r2SCAN meta-GGA run on SScSe (space group No. 2), T/K = 600 finished: wavenumber below which modes carry 50% of the heat in a polycrystal with 100 nm grains = 67 cm-1, wavenumber below which modes carry 90% of the heat in a polycrystal with 100 nm grains = 241 cm-1
r²SCAN+rVV10 run on Ca4P (space group No. 221) finished: ΔHf = -0.56 eV per atom
PET-OMat-S (machine-learned potential) run on Ga4AlP2As3 (space group R3m) finished: lowest zone-center optical phonon frequency (negative if imaginary) = 44.63 cm-1, average lattice thermal conductivity at 300 K = 25.06 W m-1 K-1, phonon thermal conductivity perpendicular to the c-axis at 300 K = 29.08 W m-1 K-1, mean phonon thermal conductivity κph at 300 K, excluding phonon-isotope scattering = 25.48 W m-1 K-1
DFT (PBEsol) run on GaRuTi (space group No. 74) finished: ΔHf = -0.39 eV per atom
r²SCAN+U run on Cl2Ni3O10Se4 (space group No. 12), T/K = 300 finished: phonon thermal conductivity (κph) = 1.3 W m-1 K-1, isotope-pure lattice thermal conductivity (LTC) = 1.3 W m-1 K-1, lattice thermal conductivity κL for 100 nm grains = 1.1 W m-1 K-1, phonon thermal diffusivity Dph = 0.59 mm²/s, heat capacity at constant volume (Cv) = 2.24 MJ/(m³ K)
r2SCAN meta-GGA run on MgCdZnO3 (space group P-3m1), -2% uniaxial strain along [0001] finished: calculated minimum vertical band gap = 1.802 eV
r2SCAN meta-GGA run on InGaN2 (space group I-42d), neutral Ga vacancy, Ga-rich finished: E_form = 7.18 eV
r²SCAN+rVV10 run on C10H18N4O6 (space group No. 2) finished: calculated smallest direct band-gap energy Eg,dir = 4.69 eV
r2SCAN meta-GGA run on CaGe2Ir4 (space group No. 136) finished: volume-normalized absorption cross section of a small nanosphere in water (400–700 nm) = 11 μm²/μm³, volume-normalized absorption cross section of a small nanosphere in water (700–1350 nm) = 3.9 μm²/μm³
r²SCAN+rVV10 run on CdLi2Si (space group No. 216) finished: calculated band gap = 0.24 eV
r2SCAN meta-GGA run on La2YPd2 (space group P4/mbm) finished: plasma frequency = 2.66 eV, root-mean-square Fermi velocity = 2.68 ×10⁵ m/s, λ × ρ0 = 20.7 ×10⁻¹⁶ Ω m², lowest Drude plasma frequency = 2.43 eV, largest principal plasma frequency = 3.05 eV, product of bulk resistivity and mean free path (ρ0λ) along the optimal axis = 16.5 ×10⁻¹⁶ Ω m²
r²SCAN+rVV10 with HSE06 band edges run on lead telluride (111)/indium monosulfide (010) interface finished: valence-band offset (film minus the substrate) = 0.79 eV
r²SCAN+U run on FeAsO4 (space group Imma) finished: square root of the a-axis mean-square displacement of O at 298 K = 0.098 Å, u_rms(O) along b at 298 K = 0.083 Å, 298 K rms displacement ⟨u_c²⟩^(1/2) of oxygen atoms = 0.087 Å
r²SCAN+rVV10 shifted to the HSE06 gap run on C6H7ClO4S (space group No. 19) finished: static refractive index n(0) = 1.66, electronic contribution to the dielectric constant = 2.75, index of refraction at 589 nm = 1.68, zero-frequency electronic birefringence Δn(0) = 0.113, optical birefringence at 589 nm = 0.128, Vd = 48
r²SCAN+rVV10 shifted to the HSE06 gap run on C14H15BrO4S (space group No. 2) finished: energy at which direct absorption first reaches 1 per micrometre = 4.56 eV, calculated onset energy in excess of the band gap Eg = 0.06 eV, energy at which direct absorption first reaches 10 per micrometre = 4.60 eV, absorption coefficient at 589 nm from direct transitions = 0.00 per μm, ideal PCE at 0.5 μm absorber thickness (direct transitions only) = 0.0 %
r²SCAN+rVV10 run on LaRh (010)/titanium carbide (100) interface finished: work of interfacial separation = 2.11 J/m2, d_min (film–substrate) = 2.04 Å, ΔΦ (film relative to the substrate) = -1.71 eV
r2SCAN meta-GGA run on F4H2Hg (space group No. 70) finished: electric field gradient Vzz at H = 0.84 ×10²¹ V/m², H-site field-gradient asymmetry parameter = 0.00, H quadrupolar coupling magnitude = 0.058 MHz, H NQR frequency ν_NQR (highest line) = 0.043 MHz, electric field gradient Vzz at F = 10.6 ×10²¹ V/m², F-site field-gradient asymmetry parameter = 0.94
DFT (PBEsol) run on Fe2Ni3Pd3 (space group No. 47), -2% biaxial strain parallel to (001) finished: atomic volume = 12.2 Å³ per atom
r²SCAN shifted to the HSE06 gap run on CuSScSe (space group No. 12) finished: n(589 nm) at 9° from c = 3.47, refractive index n along [010] at λ = 589 nm = 3.58, refractive index at 589 nm nearly normal to the bc plane = 3.72
r2SCAN meta-GGA run on C4O3Zr8 (space group No. 12), interstitial H finished: E_bind (single H interstitial) = 0.51 eV, excess volume of the cell with one added H atom over the pristine cell = -0.7 Å³, change in total magnetic moment of the cell on adding one H atom = 0.00 Bohr magnetons
r²SCAN+U run on PbMn3(PO4)3 (space group Imma) finished: C11 = 194 GPa, C12 = 80.4 GPa, C13 = 70.3 GPa, C22 = 159 GPa, C23 = 64.1 GPa, C33 = 186 GPa
r2SCAN meta-GGA run on AgCa2S4Sb (space group No. 42) (remark: has imaginary modes; without LO-TO splitting) finished: highest phonon wavenumber at q = 0 (without LO–TO splitting) = 287 cm-1
r2SCAN meta-GGA run on Ga6LaY (space group No. 123) finished: (ρλ)_max (worst transport axis) = 11.2 ×10⁻¹⁶ Ω m²
r²SCAN+SOC run on AlLuPt2 (space group No. 225), constrained to the ScPt2Al lattice finished: calculated band gap = 0.00 eV
r2SCAN meta-GGA run on AlB8Nb2Ti (space group No. 191) finished: phonon-limited resistivity at 300 K along the most conductive direction (r2SCAN, with any spin-orbit correction) = 11.24 μΩ-cm
Meep, on r²SCAN run on La3NaTe4 (space group No. 139) finished: contrast of the reticle's dense line/space pattern = 94.9 %, reticle-induced offset in best focus between two pitches = 7.3 nm
r²SCAN+rVV10 run on Co2Ni5Pt2 (space group No. 12), (100) face, 10.2 Å thick film finished: magnetic moment = 0.97 μ_B/atom
r2SCAN meta-GGA run on NiPb3Pt2Y3 (space group No. 189) finished: electric field gradient Vzz at Y = 4.45 ×10²¹ V/m², Y-site field-gradient asymmetry parameter = 0.89, electric field gradient Vzz at Ni = 2.92 ×10²¹ V/m², Ni-site field-gradient asymmetry parameter = 0.00, Ni quadrupolar coupling magnitude = 11.4 MHz, Ni NQR frequency ν_NQR (highest line) = 5.71 MHz
r2SCAN meta-GGA run on Ag3PdY2 (space group No. 25) finished: ⟨V_Bader⟩(Y) = 16.4 Å³, ⟨V_Bader⟩(Pd) = 24.3 Å³, ⟨V_Bader⟩(Ag) = 24.1 Å³
r²SCAN+rVV10 run on C8H24N6NiO4 (space group No. 2) finished: conduction-band density-of-states effective mass = 6.6 m₀, effective density of states in the conduction band at 300 K = 4.2e+20 cm^-3, energy separation to the next conduction band of the same spin = 0.10 eV, ΔE from CBM to opposite-spin CBM = 0.08 eV, mh = 5.0 m₀, density of states effective mass of holes = 4.0 m₀
HSE06 hybrid DFT run on BiCa2LaO6 (space group No. 148) finished: calculated smallest direct band-gap energy Eg,dir = 4.16 eV, calculated band gap with SOC = 3.88 eV, calculated Eg^dir (with SOC) = 4.20 eV
r2SCAN meta-GGA run on La3Pd4Zn4 (space group C2/m) finished: plasma frequency = 3.81 eV, root-mean-square Fermi velocity = 4.44 ×10⁵ m/s, λ × ρ0 = 16.0 ×10⁻¹⁶ Ω m², lowest Drude plasma frequency = 3.22 eV, largest principal plasma frequency = 4.35 eV, product of bulk resistivity and mean free path (ρ0λ) along the optimal axis = 12.6 ×10⁻¹⁶ Ω m²